DFT results

- Hf$_2$ZrN$_4$ in Pnma, orthorhombic: HSE06 volume 12.2 Å³/atom